First-principles data

[DFT (PBE)] Mg₃O (space group #194): unit-cell volume (8 atoms) = 128.2 Å³, volume per atom = 16.02 Å³
[DFT (r2SCAN)] WRuSn (space group #216): unit-cell volume = 225.0 Å³, number of formula units Z = 4
[r²SCAN+rVV10] Ni₂GeS₄ (space group #227): unit-cell volume (56 atoms) = 945.8 Å³
[revPBE] cubic Laves phase Au₂Pb: unit-cell volume (24 atoms) = 550.5 Å³, volume per atom = 22.94 Å³
[PBEsol+U] BaCa2ZnO4 (space group Cmmm): unit-cell volume (Z = 2) = 223.7 Å³, volume per atom = 13.98 Å³
[DFT (PBEsol)] LaRuSi (space group #194): unit-cell volume = 125.5 Å³, number of atoms in the cell = 6, volume per atom = 20.92 Å³
[r²SCAN+rVV10] Y₄GaS₃ (space group #139): unit-cell volume = 353.8 Å³, number of atoms in the cell = 16
[r²SCAN+rVV10] ε-indium monoselenide (space group #187): unit-cell volume = 235.5 Å³, number of formula units Z = 4, volume per atom = 29.44 Å³
[HSE12] Ni₂Ga₂Al (space group #164): unit-cell volume = 67.29 Å³, number of formula units Z = 1
[DFT (PBEsol)] Nb2SiC (space group P63/mmc): unit-cell volume (Z = 2) = 109.1 Å³
[DFT (PBEsol)] YAu₃Si₂ (space group #191): unit-cell volume (6 atoms) = 111.3 Å³, volume per atom = 18.54 Å³
[DFT (r2SCAN)] Rb₂KScF₆ (space group #87): unit-cell volume = 363.0 Å³, number of formula units Z = 2
[DFT (PBEsol)] V₆B₃C (space group #38): unit-cell volume = 188.1 Å³, number of atoms in the cell = 20, volume per atom = 9.403 Å³
[DFT (r2SCAN)] Ca₂ZnN₂ (space group #12): unit-cell volume = 326.7 Å³, number of atoms in the cell = 20
[PET-MAD-S 1.6 (machine-learned potential)] Sc₄CSn₂ (space group #139): unit-cell volume (14 atoms) = 298.0 Å³
[DFT (r2SCAN)] V3WC3 (space group I-43m): unit-cell volume (Z = 8) = 570.6 Å³, volume per atom = 10.19 Å³